Calculated properties

A sheet of CaH4CdO4 [P2/m] (2 layers) was studied in PBE+D3(BJ), where its cleavage energy equals 0.50 J/m2. Ba2TiSnO6 [Pmm2, no. 25] was studied in optB86b-vdW, where its effective mass of electrons equals 0.36 m0. ordered Mg0.5Cd0.5Br2 [R-3m, no. 166] was studied in optB86b-vdW, where its net spin moment equals 0.00 Bohr magnetons per atom. Within r²SCAN+rVV10, HgI4 [C2/c, no. 15] (no spin) is found to have a mass density of 5.60 g cm⁻³, an E_coh per atom of 1.44 eV atom⁻¹ and a D(EF) of 0.177 per eV per atom.